Simulation summary

* PuNaCs<sub>2</sub>At<sub>6</sub> [Fm-3m]: r²SCAN+rVV10 total magnetic moment 5.0 μB per formula unit
* MnK<sub>2</sub>F<sub>4</sub> [Fmmm]: HSE06 total spin moment 0.00 μB per formula unit
* Fe2PtPdSiGe [P4mm]: r2SCAN (remark: another spin order may be lower) total magnetic moment 4.20 μB/formula unit
* NbSr<sub>2</sub>TlO<sub>6</sub> [P2<sub>1</sub>/c]: r2SCAN net magnetic moment 0.00 μB/formula unit
* Bi<sub>2</sub>Pd<sub>3</sub>P [Cmc2<sub>1</sub>]: r2SCAN magnetic moment per formula unit 0.00 μB
* RhCo<sub>2</sub>Li [C2/m]: r2SCAN net magnetic moment 4.23 μB per formula unit
* VTaHf<sub>2</sub>S<sub>8</sub> [P3m1]: HSE06 (remark: another spin order may be lower) net magnetic moment 1.05 μB per formula unit
* ZnBr<sub>2</sub> [Ibam]: HSE06+D3 total spin moment per formula unit 0.00 μB
* AlBe<sub>2</sub>CuTe<sub>4</sub> [P-42m]: r²SCAN+rVV10 net moment 0.00 μB/formula unit
* Mn6CoNi3 [P4mm]: PBEsol (remark: doubtful; another spin order may be lower) total spin moment per formula unit 5.42 μB
* CoCu3Pt4 [P4/mmm]: LDA (remark: another spin order may be lower) net magnetic moment 2.60 μB/formula unit
* Pt<sub>3</sub>SrSe<sub>4</sub> [Pm-3n]: r²SCAN+rVV10 net moment per formula unit 0.00 μB
* CrBaS<sub>2</sub> [P4/nmm]: r2SCAN total magnetic moment per formula unit 0.00 μB
* Ni3Fe [I4/mmm]: PBEsol net moment 4.48 μB/formula unit
* ZrHf [P4/mmm]: r2SCAN total magnetic moment per formula unit 0.00 μB
* Fe5Co4Pt [P4/mmm]: PBEsol (remark: another spin order may be lower) total magnetic moment 21.25 μB/formula unit
* HfFe4Co [F-43m]: PBEsol magnetic moment per formula unit 8.49 μB
* InAlFe<sub>6</sub>C<sub>2</sub> [Fm-3m]: PBEsol (remark: doubtful; another spin order may be lower) net moment per formula unit 6.18 μB
* FeLaSrO<sub>3</sub> [R-3m]: r²SCAN+U total magnetic moment 0.00 μB per formula unit
* TiMoSn [Cmcm]: r2SCAN total magnetic moment per formula unit 0.00 μB
* CaPtSb [Pnma]: r2SCAN total spin moment 0.00 μB per formula unit
* Pd3Pb2S2 [Pmma]: PBE net magnetic moment 0.00 μB per formula unit
* PdFeP<sub>6</sub> [C2/m]: r2SCAN magnetic moment per formula unit 0.00 μB
* BiZn<sub>2</sub>Au [P4/nmm]: r²SCAN+rVV10 magnetic moment 0.00 μB/formula unit